Simulation summary

At the PBEsol level, TiZnAl [P6$_3$/mmc, hexagonal] shows a shear modulus (Hill average) of 88.03 GPa, a Young's modulus (Hill average) of 211.8 GPa, an elastic constant C11 of 238.6 GPa, an elastic constant C12 of 71.92 GPa, an elastic constant C13 of 61.86 GPa and an elastic constant C33 of 205.5 GPa.
According to HSE06, a F dopant on a Se site in AgCu$_2$TaSe$_4$ [P$\bar{4}$2m, tetragonal] has a transition level above valence band (+1/0) of 1.62 eV, a transition level below conduction band (+1/0) of 0.69 eV, a transition level above valence band (0/-1) of 1.74 eV and a transition level below conduction band (0/-1) of 0.57 eV.
According to r2SCAN, Zr$_3$AlO [Cmcm, orthorhombic] has an absorption of a small sphere in water (400 to 700 nm) of 15 μm²/μm³ and an absorption of a small sphere in water (700 to 1350 nm) of 6.8 μm²/μm³.
At the r2SCAN level, Ca$_2$GeN$_2$ [P4$_2$/mbc, tetragonal] shows an elastic constant (C11) of 168 GPa, an elastic constant (C12) of 53.1 GPa, an elastic constant (C13) of 44.3 GPa, an elastic constant (C33) of 157 GPa, an elastic constant (C44) of 60.5 GPa and an elastic constant (C66) of 62.5 GPa.
At the r2SCAN shifted to the HSE06 gap level, Na$_3$MgHP$_2$O$_8$ [P$\bar{1}$, triclinic] shows a refractive index at long wavelengths of 1.56, an electronic permittivity of 2.42, a refractive index at 589 nm of 1.57, a birefringence at long wavelengths of 0.041, a birefringence at 589 nm of 0.042 and a Abbe number of 84.
According to PET-OMAD-S (machine-learned potential), the (11-20) surface of RuPt2Au [R-3m] (6.9 Å film) has a surface energy of 2.1 J/m².
According to r2SCAN, Co$_2$PtSn$_4$ [R$\bar{3}$m, rhombohedral] has an elastic constant (C11) of 149 GPa, an elastic constant (C12) of 77.1 GPa, an elastic constant (C13) of 74.7 GPa, an elastic constant (C33) of 195 GPa, an elastic constant (C44) of 77.2 GPa and an elastic constant (C14) of -4.2 GPa.
At the r2SCAN + spin-orbit coupling level, AgAl(SeO$_3$)$_2$ [Pna2$_1$, orthorhombic] shows a valence spin splitting of 0.00 meV and a conduction spin splitting of 0.00 meV.
At the PET-MAD-S 1.6 (machine-learned potential) level, Ta$_5$Mo [Cmmm, orthorhombic] shows a formation energy of -0.1 eV per atom.
At the r2SCAN level, RbMnRuAs2 [I-4m2] shows a reflectance (450 nm) of 35 %, a reflectance (550 nm) of 32 %, a reflectance (633 nm) of 40 % and a reflectance (650 nm) of 40 %.
At the r2SCAN+rVV10 level, C10H15ClN4OSZn [P-1] shows an electron density of states mass of 11 m_e, an effective density of conduction states at 300 K of 9.5e+20 per cm³, a distance to the next conduction band of 0.19 eV, a hole mass of 6.9 m_e, a hole density of states mass of 5.8 m_e and an effective density of valence states at 300 K of 3.5e+20 per cm³.
According to r2SCAN+rVV10, Os(0001) on ZnWO4(010) (wolframite structure) (remark: this method failed a lab check: a work of adhesion's change between two substrates) has a work of separation of 1.26 J/m², a work of adhesion (at most twice the metal's surface energy) of 1.26 J/m² and a contact angle of 131 degrees.
At the r2SCAN+rVV10 shifted to the HSE06 gap level, C$_{10}$H$_{18}$N$_2$O$_7$Zn [P$\bar{1}$, triclinic] shows a refractive index at long wavelengths of 1.66, an electronic permittivity of 2.77, a refractive index at 589 nm of 1.69, a birefringence at long wavelengths of 0.244, a birefringence at 589 nm of 0.273 and a Abbe number of 29.
According to DD-RSH-CAM, interstitial Al in LaAlO$_3$ [Cmcm, orthorhombic] has a transition level above valence band (+3/+1) of 5.70 eV and a transition level below conduction band (+3/+1) of 2.09 eV.
At the r2SCAN level, Ti$_3$Pt$_3$Ge$_2$Si [Imm2, orthorhombic] (+1.6% (001) biaxial strain, out-of-plane dimension fixed) shows a mean distance to the nearest neighbour of 2.565 Å, a shortest distance from Pt to its first shell of neighbours of 2.538 Å and a longest distance from Pt to its first shell of neighbours of 2.645 Å.
According to PBEsol+DMFT at 600 K with a fixed double counting, paramagnetic, Fe$_3$Co$_2$Ni [P4/mmm, tetragonal] (double counting: fixed, bands: pbesol, kelvin: 600) has a paramagnet's gap by DMFT of 0.0 eV, a paramagnet's largest lasting local moment along one axis by DMFT of 2.42 μB and a largest instantaneous local moment along one axis by DMFT of 2.68 μB.
According to r2SCAN, Li$_4$SiO$_4$ [Cmcm, orthorhombic] has a bulk over shear modulus of 1.64, a longitudinal sound speed of 8.46 km/s, a transverse sound speed of 4.91 km/s, a mean sound speed of 5.45 km/s, a Debye temperature of 783 K and a minimum lattice thermal conductivity of 2.4 W/(m K).
At the r2SCAN+rVV10 level, La$_8$SiBi$_3$Te$_4$ [R$\bar{3}$m, rhombohedral] shows a states at the Fermi level per eV per atom of its element (Te 5p) of 0.066.
At the r2SCAN level, Ca$_2$AlRhO$_5$ [Cmc2$_1$, orthorhombic] shows a powder d of 2.55 pm/V, a largest d with pump and harmonic polarised alike of 4.13 pm/V and a Miller ratio of 0.050 pm/V.
At the r2SCAN level, Cs$_2$GeF$_6$ [Fm$\bar{3}$m, cubic] shows a shear modulus of 7 GPa and a Young's modulus of 18 GPa.
At the r2SCAN+rVV10 level, Al(OH)$_2$Br·2H$_2$O(100) [C2/c, monoclinic] (half a plane of H termination above half a plane of H and O) shows a filled surface states above valence top of 0.38 eV and a tensile surface stress averaged over directions of 0.0 N/m.
According to r2SCAN+U, LiCaVF$_6$ [P312, trigonal] (calculated at 300 K) has a cubic forces at classical thermal displacements percent of harmonic of 21, a four phonon percent of heat carrying phonons scattering of 8 and a tunnelling percent of conductivity of 18.
According to HSE06 + spin-orbit coupling, CB electrons in Cu$_2$BeSnTe$_4$ [I$\bar{4}$, tetragonal] has a Seebeck coefficient at 600 K (doping 1e+18 per cm³) of -510 μV/K, a Seebeck coefficient at 600 K (doping 1e+19 per cm³) of -329 μV/K, a Seebeck coefficient at 600 K (doping 1e+20 per cm³) of -155 μV/K and a Seebeck coefficient at 600 K (doping 1e+21 per cm³) of -57 μV/K.
According to r2SCAN, CaSn$_5$ [Immm, orthorhombic] has a states at Fermi level with spin-orbit coupling of 0.41 per eV per atom.
According to r2SCAN + spin-orbit coupling, MnCo$_2$CuN [P4/mmm, tetragonal] has an orbital moments (spins along c, Cu) of 0.009 μB, an orbital moments (spins along c, N) of 0.003 μB and an orbital moments (spins along a, Co) of 0.070 μB.
According to r2SCAN with hybrid band edges, the interface between a-B$_2$Hf$_2$O$_7$ and InP (remark: a learned potential made the glass; this method failed its lab check) has an electron barrier of 3.438 eV and a hole barrier of 2.556 eV.
At the r2SCAN level, EuCuP [P6$_3$/mmc, hexagonal] shows a shear modulus of 56.6 GPa, a Young's modulus of 137 GPa, a Poisson ratio of 0.21, a density of 7.03 g/cm³, a hydrostatic bulk modulus of 78.3 GPa and a universal anisotropy index of 0.24.
At the HSE06 level, KBaPdH$_3$ [P6$_3$/mmc, hexagonal] shows a calculated band gap of 2.2 eV.
At the r2SCAN+U level, the (001) surface of CoGeO3 [C2/c] (ending in O over O, O and Ge, from the bulk band edges) shows a surface ionization energy of 6.8 eV.
According to r2SCAN, La$_5$Zn$_4$Al [P4/mmm, tetragonal] has a bulk modulus of 49 GPa.
At the PBEsol level, CsLiGeF$_6$ [P312, trigonal] shows a volume of 17 Å³ per atom.
According to r2SCAN+rVV10 with HSE06 band edges, LaFeO$_3$(100) covered by Al(110) (remark: this method failed a lab check: a barrier's change between two metals on one substrate) has an electron barrier of 1.10 eV and a hole barrier of 2.56 eV.